DFT results

Task: estimate the HSE06 result for Ag$_{3}$TaTe$_{4}$ [P-43m].
Answer: calculated smallest direct gap 2.335 eV